DFT results

r²SCAN gives KUOsO6 (F-43m) a density ρ of 7.18 g/cm^3, an energy above the convex hull of competing phases of 60 meV/atom and a cohesive energy Ec of 5.74 eV atom⁻¹.